r2SCAN shifted to the HSE06 gap gives Cu$_{3}$Ho$_{3}$Sb$_{4}$ in I$\bar{4}$3d an α$_{direct}$ at λ = 589 nm of 57 per μm and an ideal solar conversion efficiency of a 0.5 micron thick PV cell without phonon-assisted absorption of 17.8 %.
r2SCAN meta-GGA predicts that Zn$_{2}$Ge$_{2}$AsP$_{3}$ in C2 (remark: signs depend on the cell's orientation) has a piezoelectric coefficient e34 of 0.06 C/m2 and a piezoelectric coefficient e36 of 0.03 C/m2.
r2SCAN meta-GGA predicts that V$_{3}$Sr$_{5}$O$_{13}$ in P6$_{3}$/m has a K/G of 2.31, a longitudinal wave speed c$_{L}$ of 5.36 km s⁻¹, a transverse sound velocity of 2.81 km s⁻¹, an average speed of sound of 3.14 km s⁻¹, a Debye temp. of 375 K and a minimum phonon thermal conductivity of 0.98 W/m-K.
r2SCAN meta-GGA gives Co$_{3}$MnTi$_{2}$Sb$_{3}$ in Imm2 a modulus of rigidity of 71 GPa and a Young's modulus E of 181 GPa.
r2SCAN+SOC predicts that holes in Sr2ScInS5 in Cmc21 has a thermopower at 300 K for a doping level of 1e+18 cm⁻³ of 511 μV/K, a thermopower at 300 K for a doping level of 1e+19 cm⁻³ of 316 μV/K, a thermopower at 300 K for a doping level of 1e+20 cm⁻³ of 150 μV/K and a thermopower at 300 K for a doping level of 1e+21 cm⁻³ of 57 μV/K.
PET-OMAD-S (machine-learned potential) predicts that Ba$_{3}$S$_{2}$Te in P$\bar{3}$m1 has a volume of 35 Å³/atom.
HSE06 hybrid DFT predicts that ZnLi$_{2}$NaF$_{6}$ in C2/c has a theoretical minimum direct band gap of 1.34 eV.
HSE06 hybrid DFT predicts that Nb$_{3}$Ti$_{6}$AgO$_{20}$ in C2 has a theoretical minimum direct band gap of 2.53 eV, a theoretical fundamental gap including spin–orbit effects of 2.48 eV, a calculated density of 4.53 g/cm^3 and an energy above the convex hull of competing phases of 50 meV per atom.
r2SCAN+U gives VHfCrO$_{6}$ in P4$_{2}$nm a total magnetic moment per atom of 0.3 μB per atom.
r2SCAN with HSE06 band edges predicts that the point defect $\mathrm{N_{O}}$ in lead fluoride sulfate in C2/c (Wyck. 8f, x/a = 0.09, y/b = 0.36, z/c = 0.29) has a (+1/0) defect level above the top of the valence band of 0.66 eV, a (+1/0) defect level below the bottom of the conduction band of 4.39 eV, a (0/−1) defect level above the top of the valence band of 1.32 eV and a (0/−1) defect level below the bottom of the conduction band of 3.73 eV.
r2SCAN+U gives the (110) face of Cr$_{2}$NiCuO$_{8}$ in C2/m (top layer O, then Cr and 3 O) a surface energy of 0.6 J/m^2.
r2SCAN meta-GGA predicts that Rb3Na2ReO6 in C2/m has a theoretical band gap of 2.6 eV.
MACE-MPA-0+D3(BJ) (machine-learned potential) predicts that Al$_{3}$Ga$_{2}$As$_{3}$Sb$_{2}$ in Imm2 (biaxially strained by +1.5% in the (001) plane) has a strain energy per atom of 2.384 meV per atom and an average in-plane stress (σ$_{xx}$ + σ$_{yy}$)/2 (tensile > 0) of 1.003 GPa.
r2SCAN+U gives MnTaMoO6 in P42nm (at 300 K) a frequency ω at which the normalized cumulative κ$_{L}$ of 100 nm grains reaches 50% of 89 1/cm and a frequency ω at which the normalized cumulative κ$_{L}$ of 100 nm grains reaches 90% of 253 1/cm.
HSE06 hybrid DFT gives the (100) face of FeSc$_{5}$ in C2/m (slab thickness = 5.1 Å) a theoretical band gap of 0.0 eV.
r2SCAN+rVV10 predicts that MoNa$_{6}$Br$_{12}$ in R$\bar{3}$ has a formation energy from the elements of -1.2 eV per atom.
r2SCAN+rVV10 predicts that Np$_{2}$AgTl$_{2}$Se$_{6}$ in P$\bar{1}$ has a Bader partial charge averaged over Tl sites of 0.59 e, a Bader partial charge averaged over Ag sites of 0.44 e, a Bader partial charge averaged over Np sites of 1.88 e and a Bader partial charge averaged over Se sites of -0.90 e.
PBEsol+SOC predicts that Sn$_{2}$PdRhBa in P4/nmm has a (1/ρ)(dρ/dT) at 300 K of 0.35 % per K, a volume resistivity at 77 K of 5.7 uOhm cm, a 8 nm wire resistivity at 300 K along the best of three axes of 40 uOhm cm, an electronic mean free path λ at T = 300 K weighted by contribution to the current of 7.5 nm, a Drude relaxation time at 300 K of 12 fs and an electron thermal conductivity k$_{e}$ at 300 K (WF law) of 27 W/m-K.
r2SCAN meta-GGA predicts that Rb2PaPuO6 in P4/mmm has an E$_{coh}$ of 5.86 eV per atom, a calculated density of 7.55 g/cm^3 and a ΔH$_{f}$ (incl. SOC) of -3.102 eV per atom.
r2SCAN+rVV10 gives 1L phosphorene contacted by Cu (111) an ideal work of separation (unrelaxed) of 1.46 J/m^2, an interfacial spacing of 2.17 Å, a contact work function of 4.95 eV and a vacuum level shift on adding the 2D layer of -0.317 eV.
r2SCAN+SOC predicts that electrons in C4H14CdCl4N2 in P21/c has a maximum S²σ/τ at 300 K of 5.0 ×10¹⁰ W/(m K² s), a maximum S²σ/τ at 600 K of 12 ×10¹⁰ W/(m K² s) and a maximum S²σ/τ at 900 K of 19 ×10¹⁰ W/(m K² s).
r2SCAN+rVV10 gives YPTeS3 in P-1 a C$_{11}$ of 67.1 GPa, a C$_{12}$ of 6.4 GPa, a C$_{13}$ of 11.3 GPa, a C$_{22}$ of 52.8 GPa, a C$_{23}$ of 12.4 GPa and a C$_{33}$ of 19.2 GPa.
BEEF-vdW gives the (110) face of full-Heusler Fe$_{2}$TiSi (slab thickness = 6.0 Å) (remark: doubtful) a surface energy of 2.8 J/m^2.
r2SCAN meta-GGA predicts that Ga$_{3}$Nb$_{2}$Ti$_{4}$C$_{3}$ in C2/c has a theoretical band gap of 0.0 eV.